Computed values

Ruddlesden-Popper Ba2ZrO4 in I4/mmm
functional: rigid-ion Morse (force field)
volume of the unit cell: 238.5 Å³
number of formula units Z: 2
volume per atom: 17.04 Å³

W$_2$Cu$_5$Pt$_7$Au$_2$ in No. 121
functional: r²SCAN
volume of the unit cell (32 atoms): 466.3 Å³
volume per atom: 14.57 Å³

kesterite Cu$_2$ZnSnS$_4$
functional: r²SCAN
volume of the unit cell: 317.3 Å³
number of atoms in the cell: 16

ZnGa$_2$Se$_3$S in No. 8
functional: HSE
volume of the unit cell (Z = 2): 329.1 Å³

Rb$_5$NaS$_2$Te in No. 123
functional: LDA
volume of the unit cell (9 atoms): 412.0 Å³
volume per atom: 45.77 Å³

K2PdO3 in C2/m
functional: r²SCAN
volume of the unit cell (24 atoms): 337.1 Å³

PbHgS$_2$ in No. 156
functional: rVV10
volume of the unit cell: 125.2 Å³
number of atoms in the cell: 4

Sr$_2$CaTeO$_6$ in No. 148
functional: GGA-PBEsol
volume of the unit cell (hexagonal axes, 30 atoms): 414.9 Å³

Mn$_2$Au$_3$Cu in No. 123
functional: GGA-PBEsol
volume of the unit cell: 89.76 Å³
number of atoms in the cell: 6

HfNiPdPt in No. 47
functional: r²SCAN
volume of the unit cell (Z = 1): 59.64 Å³

TiSiO4 in I41/amd
functional: r2SCAN+U
volume of the unit cell (Z = 4): 232.8 Å³

KCo$_2$F$_6$ in No. 8
functional: r2SCAN+U
volume of the unit cell (36 atoms): 551.5 Å³
volume per atom: 15.32 Å³

Au$_5$In$_2$Bi$_2$ in No. 164
functional: MS-B86bl
volume of the unit cell: 206.4 Å³
number of atoms in the cell: 9

Pd2RuPtGe4 in Pm
functional: MACE-MPA-0 (machine-learned potential)
volume of the unit cell (8 atoms): 129.6 Å³

CaYB$_2$S$_6$ in No. 148
functional: BLYP
volume of the unit cell (hexagonal axes, Z = 3): 723.4 Å³

ordered Ba$_2$Si$_{0.5}$Ge$_{0.5}$ in No. 166
functional: GGA-PBEsol
volume of the unit cell (hexagonal axes): 723.2 Å³
number of atoms in the cell: 18